crystal	symmetry	theory	refractive index at 589 nm (at 26° from c)	refractive index at 589 nm (at 11° from a)	refractive index at 589 nm (along b)
Na$_{2}$MnGeO$_{4}$	Pc, monoclinic	r2SCAN+U shifted to the HSE06 gap	1.69	1.70	1.71